At the r2SCAN+U level, nickel aluminate [#8] shows a conduction-band effective mass along b of 7.1 m0.
According to r2SCAN+rVV10, BaSr2CaTe4 [P2/m] has an electron effective mass along a direction 3° from [101] of 0.36 m0, a conduction-band effective mass along b of 0.37 m0 and an electron effective mass along a direction 3° from [10−1] of 0.40 m0.
At the r2SCAN level, the strontium bismuth titanium oxide Sr<sub>2</sub>Bi<sub>4</sub>Ti<sub>5</sub>O<sub>18</sub> [#1] shows an effective mass of electrons at an angle of 3° to the crystallographic b axis of 0.76 m0 and a conduction-band effective mass at 3° from the a axis of 0.80 m0.
At the r2SCAN+rVV10 level, C6H14CuO8 [P21/c] shows a conduction-band effective mass at 7° from the a axis of 2.7 m0, a conduction-band effective mass along b of 8.4 m0 and an electron effective mass m<sub>e</sub>* at 7° from the (001) normal of 17 m0.